Computed values

* Ru2VIn in Fm-3m: r2SCAN+rVV10 unit cell volume 234.7 Å³, number of atoms in the cell 16
* GdCuCd in P$\bar{6}$2m: r²SCAN unit cell volume (Z = 3) 190.2 Å³